Simulation summary

| Crystal | Symmetry | System | Functional | Remark | Result |
|---|---|---|---|---|---|
| Li6Ag2B | Fm-3m | - | HSE06 hybrid DFT | doubtful: it includes the strain energy of another functional's geometry | formation energy from the elements 0.23 eV atom⁻¹ |
| Fm-3m Rb2O(111) on P63/mmc MoTe2(0001), fit 2 | - | - | r2SCAN+rVV10 | - | interfacial work of separation 0.345 J/m2; smallest cross-interface atomic separation 3.60 Å; interfacial dipole shift -2.61 eV |
| cubic BN | - | complex of a beryllium-on-boron substitution and a beryllium-on-boron substitution | HSE06 hybrid DFT | shallow levels aren't counted | minimum stable charge -2 e |
| tetragonal MgHgTe2 (magnesium mercury telluride) | P-4m2 | - | r2SCAN+rVV10 and r2SCAN | - | strongest IR peak position 250 cm^-1; integrated IR intensity (strongest peak) 318 km/mol; IR intensity summed over all modes 800 km/mol; ω_LO,max 277 cm^-1 |
| monoclinic Li2PtO3 (lithium platinum oxide) | C2/m | electron carriers | HSE06 + spin-orbit coupling | - | maximum PF/τ at 300 K 8.8 ×10¹⁰ W/(m K² s); maximum PF/τ at 600 K 24 ×10¹⁰ W/(m K² s); maximum PF/τ at 900 K 36 ×10¹⁰ W/(m K² s) |
| TiVAt6 | P-31m | - | r2SCAN+rVV10 | - | electron effective mass 1.90 m_e |
| rhombohedral AlSiTe | R-3m | - | HSE06 hybrid DFT | - | theoretical VBM–CBM gap 1.81 eV |
| InGa2PSb2 | P3m1 | at 4 GPa | DFT (PBEsol) | - | DOS near E_F (about ±0.2 eV) 0.091 states/eV per atom |
| wurtzite GaN | P63mc | complex of a sulfur-on-nitrogen substitution and a native nitrogen interstitial | r2SCAN meta-GGA | S_N–N_i(+4) has rearranged away from the named sites; S_N–N_i(+4) may not be converged; the host may rearrange around S_N–N_i(+2) | transition level ε(+2/+4) measured from the VBM -0.42 eV |
| Pnnm CaBr2(010) on I-42d CuInTe2(001) | - | - | r2SCAN+rVV10 with HSE06 band edges | - | E_v(CaBr2) - E_v(CuInTe2) -2.18 eV; E_c(CaBr2) - E_c(CuInTe2) 2.87 eV |
| monoclinic Y6AuSe5 (yttrium gold selenide) | C2/m | (010) slab, 12.1 Å thin film | SOGGA | - | work function 2.80 eV |
| La3ScO | Pm-3m | - | r2SCAN meta-GGA | - | volume per atom 26.9 Å³/atom |
| orthorhombic La2Ru2Al intermetallic | Cmce | - | r2SCAN meta-GGA | - | mean Bader atomic volume of lanthanum 22.8 Å3; mean Bader atomic volume of ruthenium 26.6 Å3; mean Bader atomic volume of aluminum 11.9 Å3 |
| triclinic C10H14O4Pt | P-1 | - | r2SCAN+rVV10 | doubtful | directionally averaged hole effective mass (harmonic mean) 2.141 m_e |
| tetragonal Sr2RhPd3In4 intermetallic | P-4m2 | - | r2SCAN meta-GGA | metallic, and in good metals electrons carry most of the heat | ratio of bulk to shear moduli (K/G) 5.87; v_l 3.52 km s⁻¹; speed of sound (transverse waves) 1.31 km s⁻¹; mean sound speed 1.49 km s⁻¹; θ_D 156 K; minimum lattice thermal conductivity κ_min 0.42 W/m·K |
| Co8Al | I4/mmm | - | r2SCAN meta-GGA | - | plasma frequency 5.34 eV; RMS Fermi velocity 4.65 ×10⁵ m/s; resistivity–mean free path product (ρλ) 10.5 ×10⁻¹⁶ Ω m²; smallest intraband plasma frequency 5.03 eV; largest intraband plasma frequency 5.92 eV; electrical resistivity times electron mean free path (ρ·λ) for transport along the best axis 7.11 ×10⁻¹⁶ Ω m² |
| triclinic ordered CaZr0.5Ti0.5GeO5 (110) surface | P-1 | O-terminated, with O, O, O and Ca2ZrTiGe2O2 beneath, from the bulk band edges | HSE06 hybrid DFT | - | E_vac − E_CBM 3.21 eV |
| RbAgHfTeSe2 | P21/m | - | r2SCAN+rVV10 | - | principal component of the electric field gradient at the rubidium site -2.10 ×10²¹ V/m²; η_Q(Rb) 0.91; Rb quadrupolar coupling constant C_Q (absolute value) 6.77 MHz; highest nuclear quadrupole resonance frequency of rubidium 3.83 MHz; principal component of the electric field gradient at the silver site -0.66 ×10²¹ V/m²; η_Q(Ag) 0.91 |
| orthorhombic ordered Zr0.75Ti0.25 | Pmmn | - | r2SCAN meta-GGA | - | unscreened Drude plasma energy 3.32 eV; minimum Drude plasma frequency over polarization directions 3.21 eV; ħω of the lowest plasmon 9.48 eV; LSPR quality factor −ε′/ε″ (λ = 633 nm) 0.05; total solar absorptance of an opaque surface 37 %; visible light transmittance of a 10 nm film 15 % |
| rhombohedral HgGa4Sb4Te | R3m | silicon-on-gallium substitution, Wyckoff site 3a, x = 0, y = 0, z = 0.4 | r2SCAN+rVV10 with HSE06 band edges | - | transition level ε(0/+1) measured from the VBM 0.57 eV; transition level ε(0/+1) measured down from the CBM 0.00 eV |
| tetragonal TaOF3 | P42/mnm | - | r2SCAN+rVV10 shifted to the HSE06 gap | - | photon energy hν at the 1 per micron onset of direct absorption 5.89 eV; theoretical optical absorption onset relative to E_g 0.22 eV; photon energy hν at the 10 per micron onset of direct absorption 5.92 eV; α_dir(589 nm) 0.00 per μm; ideal solar cell efficiency for a 0.5 μm thick absorber with direct absorption only 0.0 % |
| rhombohedral Al6C3N2 | R-3m | nitrogen-on-aluminum antisite defect, 6c site (0, 0, 0.19), most favorable growth conditions for this defect | r2SCAN with HSE06 band edges | further charges may be stable | defect formation enthalpy with the Fermi energy at midgap 6.32 eV |
| orthorhombic TiHf2NbO8 (titanium hafnium niobium oxide) | Cmmm | (100) slab, 10.1 Å thin film | DFT (PBEsol) | - | DOS near E_F (about ±0.2 eV) 0.284 states/eV per atom; electron spin polarization in an energy window around E_F 72.55 %; largest on-site spin moment 0.467 μB |
| orthorhombic CsAu4 intermetallic | Fmmm | - | rev-vdW-DF2 | - | magnetization M 0.00 μB per atom |
| AuCrSnSe3 | Cmcm | at 300 K | r2SCAN meta-GGA | - | median heat-carrier speed in the least thermally conductive direction 1.2 km s⁻¹; median τ_ph (heat carriers, lowest-κ direction) 47 ps |
| triclinic InPSe2S2 | P1 | at T = 600 K | r2SCAN+rVV10 | - | 50% quantile of the κ_L-weighted phonon frequency distribution 33 cm^-1; 90% quantile of the κ_L-weighted phonon frequency distribution 53 cm^-1 |
| monoclinic TiSn3Se8 (titanium tin selenide) | P2/m | +3.6% strain applied along the [100] axis | r2SCAN meta-GGA | - | DOS near E_F (about ±0.4 eV) 0.228 states/eV per atom |
| tetragonal Y2ScAuO (yttrium scandium gold oxide) | P4/mmm | - | r2SCAN meta-GGA | - | intensity reflection coefficient at 450 nm 45 %; intensity reflection coefficient at 550 nm 56 %; intensity reflection coefficient at 633 nm 48 %; intensity reflection coefficient at 650 nm 48 % |
| orthorhombic La2Ru intermetallic | Pnma | - | r2SCAN meta-GGA | metallic, and in good metals electrons carry most of the heat | ratio of bulk to shear moduli (K/G) 2.68; v_l 3.07 km s⁻¹; speed of sound (transverse waves) 1.53 km s⁻¹; mean sound speed 1.72 km s⁻¹; θ_D 169 K; minimum lattice thermal conductivity κ_min 0.37 W/m·K |
| hexagonal Mg14GaBi intermetallic | P-6m2 | - | r2SCAN meta-GGA | - | ε_2^inter(3 eV) 4.9; ε_2^inter(5 eV) 0.96 |
| tetragonal ZrTiPd intermetallic | P4/nmm | +0.8% (001) biaxial strain | HSE06 hybrid DFT | - | lowest ω_opt(Γ) (< 0 if imaginary) 81.07 cm^-1 |
| RbBaVF6 | P3m1 | - | r2SCAN+U | - | energy above the hull (EAH) 0.0 meV atom⁻¹; crystal density 4.82 g/cm^3 |